First-principles data

TlAcI in P-3m1, no. 164 by vdW-DF-cx -> magnetic moment 0.00 μB/formula unit
Mn9O8F2 in C2, no. 5 by r2SCAN+U (remark: the magnetic order is undecided) -> magnetic moment 0.00 μB/formula unit
Cs4Mg2CdZn3Te8 in C2, no. 5 by r²SCAN -> magnetic moment 0.00 μB/formula unit
PdTiTeO6 in P312 by r²SCAN -> magnetic moment 0.00 μB/formula unit